formula, space group, method, remark, result
Zr-Ni-Al compound ZrNiAl5, "P4/mmm, #123", r²SCAN, -, average imaginary part of the interband relative permittivity (800–2500 nm) 26
calcium vanadium oxide (CaV2O6), "C222, #21", r²SCAN, -, volume 13.6 Å3/atom
RbGd2CuSe4, Cmcm, r²SCAN, -, formation enthalpy -1.74 eV atom⁻¹
Sb4AsTe7, P-3m1, r2SCAN+rVV10, elastically unstable, 11 component of the elastic stiffness tensor in Voigt notation 44.9 GPa; 12 component of the elastic stiffness tensor in Voigt notation 50.3 GPa; 13 component of the elastic stiffness tensor in Voigt notation 25.4 GPa; 33 component of the elastic stiffness tensor in Voigt notation 35.7 GPa; 44 component of the elastic stiffness tensor in Voigt notation 12.5 GPa; 14 component of the elastic stiffness tensor in Voigt notation -2.6 GPa
β-CaP2O6, -, r²SCAN, -, ε∞ (r2SCAN) 2.56
Ba-Mg-In compound BaMg3In2, "P63/mmc, #194", r²SCAN, -, bare intraband plasma frequency ħω_p 3.93 eV; lowest-energy plasmon 10.11 eV; plasmonic figure of merit −ε′/ε″ at 633 nm 0.62; solar absorptance at zero transmittance 37 %; visible light transmission (VLT) through a 10 nm film 28 %; energy width ΔE of the hyperbolic window 0.00 eV
amorphous GeSbTeS (atomic ratio Ge:Sb:Te:S = 49:9:21:21), -, r2SCAN with HSE06's shift, a learned potential made the glass, index of refraction at 1550 nm 4.252
Y2MoMnSi2C, Cm, r²SCAN, -, mean energy of the filled silicon 3p states measured from the Fermi level -3.13 eV; 2p-projected electron count per C site in the occupied bands 3.2; mean energy of the filled carbon 2p states measured from the Fermi level -3.51 eV